CaTiSe$_{3}$ (No. 221) by SevenNet-l3i5 (machine-learned potential) -> conventional cell volume (5 atoms) 125.6 Å³
zirconium chloronitride (No. 129) by DFT (r2SCAN) -> unit cell volume 106.8 Å³, number of formula units Z 2, volume per atom 17.80 Å³